Calculated properties

We ran r²SCAN on CuIrTi₄ (P4/mmm) and found that its elastic stiffness constant C11 is 280 GPa, its elastic stiffness constant C12 is 94.9 GPa, its elastic stiffness constant C13 is 124 GPa, its elastic stiffness constant C33 is 191 GPa, its elastic stiffness constant C44 is 100 GPa and its elastic stiffness constant C66 is 68.5 GPa.
When Ba₂BS₆ (P2₁/c) is calculated with r²SCAN+rVV10, the elastic stiffness constant C44 is 13.4 GPa, the elastic stiffness constant C55 is 11.8 GPa, the elastic stiffness constant C66 is 11.2 GPa, the elastic stiffness constant C15 is -1.9 GPa, the elastic stiffness constant C25 is -3.5 GPa and the elastic stiffness constant C35 is 3.2 GPa.
When Mg₂AsN₃ (Cmc2₁) is calculated with r²SCAN, the elastic stiffness constant C11 is 266 GPa, the elastic stiffness constant C12 is 102 GPa, the elastic stiffness constant C13 is 95.4 GPa, the elastic stiffness constant C22 is 250 GPa, the elastic stiffness constant C23 is 95.6 GPa and the elastic stiffness constant C33 is 190 GPa.
We ran r²SCAN on rhodium diarsenide (P2₁/c) and found that its elastic stiffness constant C46 is -25.1 GPa.
When Al₂Pt₉Rh (P4/mmm) is calculated with r²SCAN, the elastic stiffness constant C11 is 329 GPa, the elastic stiffness constant C12 is 214 GPa, the elastic stiffness constant C13 is 206 GPa, the elastic stiffness constant C33 is 339 GPa, the elastic stiffness constant C44 is 94.8 GPa and the elastic stiffness constant C66 is 104 GPa.
When Zr3Cu2Zn (P4/mmm) is calculated with r²SCAN, the elastic stiffness constant C11 is 145 GPa, the elastic stiffness constant C12 is 104 GPa, the elastic stiffness constant C13 is 101 GPa, the elastic stiffness constant C33 is 147 GPa, the elastic stiffness constant C44 is 50.2 GPa and the elastic stiffness constant C66 is 51.6 GPa.
When Ca3ScTe4 (Cmmm) is calculated with r²SCAN+rVV10, the elastic stiffness constant C44 is 22.0 GPa, the elastic stiffness constant C55 is 50.4 GPa and the elastic stiffness constant C66 is 22.3 GPa.
When VCu₂AgSe₄ (P-42m) is calculated with r²SCAN, the elastic stiffness constant C11 is 69.3 GPa, the elastic stiffness constant C12 is 17.9 GPa, the elastic stiffness constant C13 is 16.0 GPa, the elastic stiffness constant C33 is 56.4 GPa, the elastic stiffness constant C44 is 10.4 GPa and the elastic stiffness constant C66 is 18.4 GPa.
We ran r²SCAN+rVV10 on YSe₂S (Cmcm) and found that its elastic stiffness constant C11 is 164 GPa, its elastic stiffness constant C12 is 12.4 GPa, its elastic stiffness constant C13 is 84.1 GPa, its elastic stiffness constant C22 is 73.1 GPa, its elastic stiffness constant C23 is 12.5 GPa and its elastic stiffness constant C33 is 164 GPa.
We ran r²SCAN on GaAg₂CaF₈ (P2/m) and found that its elastic stiffness constant C11 is 24.9 GPa, its elastic stiffness constant C12 is 22.3 GPa, its elastic stiffness constant C13 is 24.0 GPa, its elastic stiffness constant C22 is 131 GPa, its elastic stiffness constant C23 is 26.8 GPa and its elastic stiffness constant C33 is 47.7 GPa.
We ran r²SCAN on CrTaSi (P-62m) and found that its elastic stiffness constant C11 is 409 GPa, its elastic stiffness constant C12 is 150 GPa, its elastic stiffness constant C13 is 175 GPa, its elastic stiffness constant C33 is 345 GPa and its elastic stiffness constant C44 is 178 GPa.
When Ca2GeS3 (Immm) is calculated with r²SCAN, the elastic stiffness constant C11 is 115 GPa, the elastic stiffness constant C12 is 22.3 GPa, the elastic stiffness constant C13 is 50.4 GPa, the elastic stiffness constant C22 is 147 GPa, the elastic stiffness constant C23 is 22.8 GPa and the elastic stiffness constant C33 is 117 GPa.
When NpCuCsS₃ (Cmcm) is calculated with r²SCAN+rVV10, the elastic stiffness constant C11 is 93.1 GPa, the elastic stiffness constant C12 is 20.7 GPa, the elastic stiffness constant C13 is 14.8 GPa, the elastic stiffness constant C22 is 47.7 GPa, the elastic stiffness constant C23 is 19.7 GPa and the elastic stiffness constant C33 is 125 GPa.
We ran r²SCAN on CoCr₃Hf₂ (C2/m) and found that its elastic stiffness constant C44 is 94.8 GPa, its elastic stiffness constant C55 is 62.3 GPa, its elastic stiffness constant C66 is 51.1 GPa, its elastic stiffness constant C15 is -11.5 GPa, its elastic stiffness constant C25 is 8.2 GPa and its elastic stiffness constant C35 is 3.7 GPa.
When In₂FeZr₆ (P-62m) is calculated with r²SCAN, the elastic stiffness constant C11 is 161 GPa, the elastic stiffness constant C12 is 76.2 GPa, the elastic stiffness constant C13 is 61.9 GPa, the elastic stiffness constant C33 is 157 GPa and the elastic stiffness constant C44 is 53.3 GPa.
We ran r²SCAN on ZnNi₃La₂Si₄ (P-4m2) and found that its elastic stiffness constant C11 is 224 GPa, its elastic stiffness constant C12 is 54.5 GPa, its elastic stiffness constant C13 is 89.1 GPa, its elastic stiffness constant C33 is 191 GPa, its elastic stiffness constant C44 is 93.2 GPa and its elastic stiffness constant C66 is 53.6 GPa.
When Sn₂In₂Mg₅ (C2/m) is calculated with r²SCAN, the elastic stiffness constant C46 is -1.0 GPa.
We ran r²SCAN and HSE06 on BaIrSbO6 (P312) and found that its elastic stiffness constant C11 is 202 GPa, its elastic stiffness constant C12 is 110 GPa, its elastic stiffness constant C13 is 53.9 GPa, its elastic stiffness constant C33 is 103 GPa, its elastic stiffness constant C44 is 32.7 GPa and its elastic stiffness constant C15 is 15.1 GPa.
We ran r²SCAN on Ag2GeO3 (Cmc21) and found that its elastic stiffness constant C11 is 102 GPa, its elastic stiffness constant C12 is 66.8 GPa, its elastic stiffness constant C13 is 49.5 GPa, its elastic stiffness constant C22 is 143 GPa, its elastic stiffness constant C23 is 69.5 GPa and its elastic stiffness constant C33 is 104 GPa.
We ran r²SCAN on YV2Al20 (Fd-3m) and found that its elastic stiffness constant C11 is 175 GPa, its elastic stiffness constant C12 is 64.4 GPa and its elastic stiffness constant C44 is 69.3 GPa.
When ZrNi3Si2 (C2/m) is calculated with r²SCAN, the elastic stiffness constant C46 is 9.6 GPa.
We ran r²SCAN on Ag2CuPS4 (I-4) and found that its elastic stiffness constant C16 is -1.4 GPa.
We ran r²SCAN+U on VAs₂O₇ (P2₁) and found that its elastic stiffness constant C11 is 155 GPa, its elastic stiffness constant C12 is 37.8 GPa, its elastic stiffness constant C13 is 45.4 GPa, its elastic stiffness constant C22 is 82.3 GPa, its elastic stiffness constant C23 is 54.5 GPa and its elastic stiffness constant C33 is 82.3 GPa.
When SnN₂F₄ (P-1) is calculated with r²SCAN+rVV10, the elastic stiffness constant C45 is 1.1 GPa, the elastic stiffness constant C46 is 0.1 GPa and the elastic stiffness constant C56 is -1.2 GPa.
We ran r²SCAN+rVV10 on InCdBr₃ (Pnma) and found that its elastic stiffness constant C44 is 11.4 GPa, its elastic stiffness constant C55 is 10.3 GPa and its elastic stiffness constant C66 is 16.6 GPa.
We ran r²SCAN+U on K2Fe(SO4)2·6H2O (P21/c) and found that its elastic stiffness constant C11 is 39.0 GPa, its elastic stiffness constant C12 is 21.8 GPa, its elastic stiffness constant C13 is 20.4 GPa, its elastic stiffness constant C22 is 44.5 GPa, its elastic stiffness constant C23 is 17.4 GPa and its elastic stiffness constant C33 is 41.9 GPa.
We ran r²SCAN on GaCrRh₂ (Fm-3m) and found that its elastic stiffness constant C11 is 215 GPa, its elastic stiffness constant C12 is 203 GPa and its elastic stiffness constant C44 is 128 GPa.
When Zn₇PdSr₂ (P-4m2) is calculated with r²SCAN, the elastic stiffness constant C11 is 90.0 GPa, the elastic stiffness constant C12 is 31.6 GPa, the elastic stiffness constant C13 is 54.6 GPa, the elastic stiffness constant C33 is 77.9 GPa, the elastic stiffness constant C44 is 20.9 GPa and the elastic stiffness constant C66 is 16.5 GPa.
We ran r²SCAN on TaPd6Te (P4/mmm) and found that its elastic stiffness constant C11 is 232 GPa, its elastic stiffness constant C12 is 137 GPa, its elastic stiffness constant C13 is 122 GPa, its elastic stiffness constant C33 is 197 GPa, its elastic stiffness constant C44 is 23.8 GPa and its elastic stiffness constant C66 is 92.8 GPa.
When C₂H₆N₄O₄PRb (Fdd2) is calculated with r²SCAN+rVV10 and r²SCAN, the elastic stiffness constant C11 is 47.0 GPa, the elastic stiffness constant C12 is 22.0 GPa, the elastic stiffness constant C13 is 24.6 GPa, the elastic stiffness constant C22 is 65.9 GPa, the elastic stiffness constant C23 is 17.8 GPa and the elastic stiffness constant C33 is 39.7 GPa.
When cubic CsSnBr3 (Pm-3m) is calculated with r²SCAN+rVV10, the elastic stiffness constant C11 is 55.8 GPa, the elastic stiffness constant C12 is 7.6 GPa and the elastic stiffness constant C44 is 5.8 GPa.
We ran r²SCAN+rVV10 on Na₂Cu(C₅O₅)₂·6H₂O (P-1) and found that its elastic stiffness constant C45 is 2.4 GPa, its elastic stiffness constant C46 is 2.2 GPa and its elastic stiffness constant C56 is 0.6 GPa.